DFT results

At the optB88-vdW level, neutral K on the In site in In1 K1 Sn1 in F-43m, cubic (calculated in a cell of 24 atoms) shows a density of states within about 0.4 eV of the Fermi energy of 0.375 states/eV per atom.
At the DFT-PBEsol level, Al1 B2 Ti2 in Cmmm, orthorhombic shows a PBEsol temperature derivative of pressure at constant volume and 300 K of 3.77 MPa/K.
According to r²SCAN+rVV10, Al1 Mn3 O8 Tl1 in R-3m, rhombohedral (remark: the magnetic order is undecided) has a largest site-resolved magnetic moment of 2.54 μB, a magnetic polarization J of 0.57 T and an energy change from FM to the most stable non-FM ordering of -1 meV per magnetic atom.
At the PET-OMAD-S (machine-learned potential) level, Co2 Si2 Zr1 in I4/mmm, tetragonal (external pressure of 5 GPa) shows a cell volume per atom of 12.8 Å³/atom.